Within DFT (r2SCAN), the (100) Ti1 W1 surface (space group Fd-3m) (terminated by Ti1 W1 over Ti1 W1) is found to have a γ_surf of 2.67 J/m^2.
The (110) surface of alpha-ZnP2O6 (space group C2/c) (ending in O over ZnO) was studied in DFT (r2SCAN), where its γ_surf equals 0.55 J/m^2.